Calculated properties

[r²SCAN+rVV10] C10H6Cl6N2Zn (No. 117): hole effective mass along the c axis = 0.94 m_0
[r²SCAN+rVV10] Tl2Sc2PaS6 (C2/m): magnetization M = 0.09 μB/atom